First-principles data

r²SCAN gives the (0001) surface of K2Mg2Si2O7 (P-31m) (ending in half a plane of K2O over Si) an E$_{SS}$ − E$_{V}$ (filled surface states) of 1.31 eV and a scalar surface stress ½ Tr f (positive if tensile) of 0.4 N/m.